Simulation summary

compound, symmetry, functional, result
Ta2AlC MAX phase, P63/mmc, MS2, unit cell volume (8 atoms) 113.1 Å³; volume per atom 14.13 Å³
PtZnGa, Pnma, r2SCAN meta-GGA, unit cell volume (12 atoms) 183.0 Å³
Sr₂Pd₅Cu₅, Pmmm, r2SCAN meta-GGA, volume of the conventional unit cell (Z = 1) 204.2 Å³; volume per atom 17.02 Å³
TiMoC, R3m, MACE-MPA-0 (machine-learned potential), cell volume (hexagonal axes) 112.4 Å³; number of atoms in the cell 9
CrReFeAl, Pmmm, DFT (PBEsol), cell volume V (Z = 1) 49.25 Å³; volume per atom 12.31 Å³
Li₂MoS₄, Fd-3m, B3PW91, unit cell volume 1148 Å³; number of formula units Z 8
AgAl₃₁Sb₈As₂₄, R3m, r²SCAN+rVV10, "unit cell volume (hexagonal axes, Z = 3) 4664 Å³; volume per atom 24.29 Å³"
CaSn(AsO4)2, C2/c, r2SCAN meta-GGA, unit-cell volume 650.9 Å³; number of formula units Z 4
Eu₂O₂Se, P-3m1, r2SCAN meta-GGA, unit cell volume (5 atoms) 93.20 Å³
sodium monoxide, Pn-3m, PET-OMAD-S (machine-learned potential), cell volume 124.8 Å³; number of formula units Z 2
RhAlCl6, C2, r²SCAN+D3(BJ), cell volume V 353.2 Å³; number of formula units Z 2
Zr₃Te₄, R-3m, rVV10, volume of the unit cell (hexagonal axes) 606.2 Å³; number of atoms in the cell 21